Q: What does GGA-PBEsol give for C3NbTaTi in I4mm?
A: The cell parameter a is 3.115 Å, the c-axis lattice parameter is 13.18 Å, the calculated density is 9.291 g/cm^3 and the average nearest-neighbor distance ⟨dNN⟩ is 2.161 Å.

Q: What does GGA-PBE give for ErGePd in Imm2?
A: The calculated density is 9.91 g/cm^3, the E_compound − E_competing phases is 19 meV per atom and the DOS at EF is 0.59 per eV per atom.

Task: estimate the r²SCAN result for CGaTi2 MAX phase in P63/mmc.
Answer: ΔEf -0.84 eV per atom

Task: estimate the GGA-PBE result for C3Cr2N6 in C2/m.
Answer: max. atomic moment 2.40 μB, magnetisation μ0M 0.00 T and magnetic energy difference ΔE = E_other − EFM (lowest-energy other order) -21.2 meV per magnetic atom